DFT results

compound & method & remark & Allen-Feldman thermal conductivity (100 K) [W/(m K)] & Allen-Feldman thermal conductivity (150 K) [W/(m K)] & Allen-Feldman thermal conductivity (200 K) [W/(m K)] & Allen-Feldman thermal conductivity (250 K) [W/(m K)] & Allen-Feldman thermal conductivity (400 K) [W/(m K)] & Allen-Feldman thermal conductivity (500 K) [W/(m K)] \\
\hline
amorphous (La$_2$O$_3$)$_{0.066}$(Nb$_2$O$_5$)$_{0.035}$(B$_2$O$_3$)$_{0.194}$(SiO$_2$)$_{0.081}$(MgO)$_{0.624}$ & r2SCAN+rVV10 & a learned potential made the glass; this method failed its lab check; its conductivities tend to be low & 0.444 & 0.628 & 0.749 & 0.828 & 0.951 & 0.990 \\